Calculated properties

- NaCaPbBiMn6O16 (No. 6): r2SCAN+U+rVV10 cell volume (26 atoms) 310.4 Å³
- NpH3 (Cmc21): r²SCAN cell volume (Z = 12) 494.9 Å³, volume per atom 10.31 Å³
- PtCo2NiSi4 (Pm): PBE cell volume 102.2 Å³, number of formula units Z 1, volume per atom 12.78 Å³
- NaLiTl2F8 (No. 10): r²SCAN cell volume 149.8 Å³, number of formula units Z 1, volume per atom 12.48 Å³
- SrMgZn2 (No. 166): PBEsol cell volume (hexagonal axes, 12 atoms) 295.4 Å³
- AgCdPO4 (No. 82): optB88-vdW cell volume 223.2 Å³, number of formula units Z 2
- GdZn7TiV15O48 (P1): r²SCAN cell volume 805.7 Å³, number of formula units Z 1, volume per atom 11.19 Å³
- Ta2O5 (No. 55): r²SCAN cell volume 241.7 Å³, number of formula units Z 2